DFT results

| crystal | space group | case | theory | remark | result |
|---|---|---|---|---|---|
| C₁₆H₁₂N₂O₈PtS₄ | P1̄ | - | r2SCAN+rVV10 | - | average electron effective mass 1.34 m0 |
| CmFeB | P4/nmm | - | r²SCAN | - | K0 69 GPa |
| Zn₂GaTaN₄ | Pmn2₁ | at a temperature of 600 K | r²SCAN | - | median MFP of heat-carrying phonons 110 nm; median speed of heat-carrying phonons 2.9 km s⁻¹; κ-weighted median phonon relaxation time 31 ps |
| Nb3Zr on amorphous Al2O3 | - | - | r²SCAN | a learned potential made the glass | electrode work function (WF) after interface cleavage 3.556 eV; work of separation W_sep without relaxation 3.150 J/m2 |
| Th₂N₂Se | P3̄m1 | at a temperature of 600 K | r²SCAN | - | 50% thermal conductivity accumulation frequency 73 1/cm; 90% thermal conductivity accumulation frequency 124 1/cm |
| ZrCu₂Cd | Fm3̄m | (211) face | r²SCAN | - | vacuum work function 3.97 eV |
| Sc2Os3Al | P63/mmc | - | r²SCAN | - | net magnetic moment μ 0.00 Bohr magnetons per atom |
| PSeCl | P21/m | on the lattice of AsSeCl | HSE06+D3(BJ) | - | calculated energy band gap 1.13 eV |
| W₄Ni | I4/m | - | EAM (force field) | - | volume per atom 15.3 A^3/atom |
| PuSeF | P21/m | - | r²SCAN | - | principal component of the electric field gradient at the selenium site -2.94 ×10²¹ V/m²; (Vxx − Vyy)/Vzz at the Se site 0.96; principal component of the electric field gradient at the fluorine site -2.00 ×10²¹ V/m²; (Vxx − Vyy)/Vzz at the F site 0.13 |
| BaSi(BO3)2 | R-3 | - | r²SCAN | - | E_hull 102 meV atom⁻¹; cohesion energy 6.49 eV atom⁻¹; volumetric mass density 4.26 g/cm³ |
| Ge₂HfTiO₆ | R3m | (112̄0) face, 5.6 Å thick layer | HSE06 | - | specific surface energy 0.33 J/m2 |
| Sc₂ZnSi₂ | C2/m | - | r²SCAN | - | principal component of the electric field gradient at the zinc site 2.10 ×10²¹ V/m²; (Vxx − Vyy)/Vzz at the Zn site 0.68; magnitude of the Zn quadrupole coupling constant 6.20 MHz; highest Zn NQR frequency 1.73 MHz |
| Sr3SnTe4 | P4/mmm | - | r2SCAN+rVV10 | - | 11 component of the elastic stiffness tensor in Voigt notation 69.8 GPa; 12 component of the elastic stiffness tensor in Voigt notation 36.9 GPa; 13 component of the elastic stiffness tensor in Voigt notation 9.7 GPa; 33 component of the elastic stiffness tensor in Voigt notation 94.6 GPa; 44 component of the elastic stiffness tensor in Voigt notation 13.8 GPa; 66 component of the elastic stiffness tensor in Voigt notation 44.1 GPa |
| C₁₈H₁₀S₂ | P2₁/c | - | r2SCAN+rVV10 | - | principal component of the electric field gradient at the sulfur site 18.6 ×10²¹ V/m²; (Vxx − Vyy)/Vzz at the S site 0.99; magnitude of the S quadrupole coupling constant 31.2 MHz; highest S NQR frequency 18.0 MHz |
| MnSnSe₃ | P2₁/m | - | r2SCAN+rVV10 | - | K0 37 GPa |
| IrPt₂Si₄ | C2/m | - | GGA-PBEsol | - | DOS near EF (about ±0.2 eV) 0.249 states/eV per atom |
| InZr4N2S | P-6m2 | - | r²SCAN | metallic, and in good metals electrons carry most of the heat | κe (Wiedemann–Franz, 300 K) 22 W/(m·K); B/G 1.82; speed of sound (longitudinal) 6.26 km s⁻¹; vt 3.53 km s⁻¹; average sound velocity 3.92 km s⁻¹; characteristic Debye temperature Θ 461 K; κph,min 1.2 W/(m·K) |
| ScZrS | P4/nmm | (100) surface, 7.2 Å film | HSE06 | - | DOS near EF (about ±0.2 eV) 0.797 states/eV per atom |
| HgPb₂I₃Cl | Cm | - | HSE06 | doubtful: it relaxed to a cell whose proportions differ from the given one's by over 8% | calculated energy band gap 2.90 eV |
| Sc3TiRh4SbTe3 | P-42m | - | r²SCAN | - | calculated energy band gap 0.93 eV |
| CrTaO₄ | C2/m | - | r2SCAN + SOC | - | Cr orbital moment for magnetization along the b axis -0.037 μ_B |
| LaPd3Al2 | P6/mmm | - | r²SCAN | - | energy width ΔE of the hyperbolic window 0.00 eV; average interband contribution to Im(ε) in the 800–2500 nm range 28 |
| RuCuAl3 | I4mm | +6.75% shear strain between [110] and [001] | PBEsol+DMFT | - | calculated energy band gap 0.00 eV |
| Pa2AlC2 | Pnma | - | r²SCAN | - | formation enthalpy -0.34 eV atom⁻¹ |
| amorphous Y2O3 | - | C on O's site, mean over sites | HSE06 | this method failed its lab check; a learned potential made the glass | (1+/2+) double donor level above the valence band 2.94 eV; (1+/2+) double donor level below the conduction band 2.25 eV; (0/1+) donor level above the valence band 3.45 eV; (0/1+) donor level below the conduction band 1.75 eV; (1−/0) acceptor level above the valence band 3.50 eV; (1−/0) acceptor level below the conduction band 1.70 eV |
| V₆SnAs | Pm3̄ | - | r²SCAN | - | Fermi-level DOS projected onto V 3d orbitals (per eV per V atom) 0.95; Fermi-level DOS projected onto Sn 5s orbitals (per eV per Sn atom) 0.007; Fermi-level DOS projected onto Sn 5p orbitals (per eV per Sn atom) 0.11; Fermi-level DOS projected onto As 4s orbitals (per eV per As atom) 0.005; Fermi-level DOS projected onto As 4p orbitals (per eV per As atom) 0.044 |
| TiZr2S6 | C2/m | - | r2SCAN+D3(BJ) | - | direction-averaged hole mass mh (harmonic mean) 0.721 m0; Γ-point frequency of the computational cell's topmost phonon branch 353.3 1/cm |
| W3CrB3 | Cmcm | - | r2SCAN+DMFT at 600 K with a fixed double counting, paramagnetic | - | DMFT gap in the paramagnetic phase 0.0 eV; mass renormalisation factor within DMFT 1.09; Sommerfeld parameter γ per f.u. in dynamical mean-field theory (DMFT) 6.5 mJ/(mol K²); maximum DMFT instantaneous local moment √⟨m_z²⟩ 1.82 μ_B; largest long-lived local moment of the paramagnet along a single axis from dynamical mean-field theory 0.13 μ_B |
| Ba₃Y₄O₉ | R32 | - | r²SCAN | - | spontaneous polarization 0.0 μC cm⁻² |
| CaPt₄P₆ | C2/c | - | r²SCAN | - | E_hull 0.0 meV atom⁻¹; cohesion energy 5.04 eV atom⁻¹; volumetric mass density 8.89 g/cm³; DFT+SOC formation energy -0.922 eV atom⁻¹ |
| Sr₂Zn₂O₂TeSe | P3m1 | mobile holes (h⁺) | HSE06 + SOC | - | (PF/τ)_max (300 K) 4.4 ×10¹⁰ W/(m K² s); (PF/τ)_max (600 K) 7.6 ×10¹⁰ W/(m K² s); (PF/τ)_max (900 K) 10 ×10¹⁰ W/(m K² s) |